DFT results

1T-SnSe2 | r²SCAN | onset of strong absorption (10 per μm): 1.788 eV | reflectance at 589 nm: 33.25 % | refractive index at 589 nm: 3.596 | extinction coefficient at 589 nm: 0.652 | refractive index at 193 nm: 1.501 | extinction coefficient at 193 nm: 2.727; vs expt.: refractive index = 3.26 (in the basal plane)
Cu3Ag (P2_1/m) | r²SCAN | reflectance (450 nm): 56 % | reflectance (550 nm): 67 % | reflectance (633 nm): 76 % | reflectance (650 nm): 79 %
WPt6Cu5 (Cmmm), neutral platinum vacancy (VPt), platinum-rich environment, lattice site 8n at (x, y, z) = (0, 0.17, 0.25) | r²SCAN (remark: ends as Cu on Pt's site beside a vacancy of Cu) | unrelaxed formation energy: 2.13 eV | change of net moment: 0.0 μB
BaCu2SnS4 (P3121) | r²SCAN | hole mass (in the ab plane): 0.90 m_e | hole mass (along c): 3.4 m_e
VSbO4 (P2_1/c) | r²SCAN | mean phonon frequency (V): 297 cm-1 | mean phonon frequency (Sb): 240 cm-1 | mean phonon frequency (O): 470 cm-1
SrBi2O4 (I4_1) | r²SCAN | mean phonon frequency (Sr): 112 cm-1 | mean phonon frequency (Bi): 110 cm-1 | mean phonon frequency (O): 339 cm-1
Mg2TaMoO6 (P2_1/m) | r2SCAN+U | formation energy: -2.79 eV per atom
Bi4GeTe7 (P-3m1) | HSE06 | computed band gap: 0.79 eV; vs expt.: band gap = 0.22 eV (0 K)
Th2O(PO4)2 (Cmce), hole transport | HSE06+SOC | highest power factor over relaxation time (300 K): 5.0 ×10¹⁰ W/(m K² s) | highest power factor over relaxation time (600 K): 9.0 ×10¹⁰ W/(m K² s) | highest power factor over relaxation time (900 K): 11 ×10¹⁰ W/(m K² s)
BaMn(CO3)2 (R-3) | r2SCAN+U | magnetic moment: 0.00 μB per atom
rock-salt ZrN (Fm-3m), indium–vacancy pair moving on the zirconium sublattice | r²SCAN | migration barrier (in all three dimensions): 4.37 eV | top of the highest hop in which the guest moves: 1.74 eV
PtHfIrO6 (Pmn21) | r²SCAN (remark: the magnetic order is undecided) | magnetic moment: 0.11 μB per atom
Sc4FeIn (C2/c) | r²SCAN | hydrostatic bulk modulus: 55.6 GPa
Cu2ZnI2Cl2 (Cmm2) | r²SCAN | hole mass (harmonic mean over directions): 1.083 m_e | highest zone-centre vibration of the computed cell: 261.2 cm⁻¹ | energy of mixing from Cu2ZnI4 and Cu2ZnCl4 in the P-42m structure: 15.38 meV/atom
Sr2IrCoSi2 (P-4m2), Fe substituting for Ir, 1 in 4 | r2SCAN+rVV10 | density of states within about 0.4 eV of the Fermi level: 0.533 states/eV per atom
zinc-blende BeSe (F-43m), copper atom occupying a beryllium lattice site (CuBe) | r2SCAN with HSE06 band edges (remark: further charges may be stable) | transition level above valence band (0/-1): 1.65 eV | transition level below conduction band (0/-1): 1.84 eV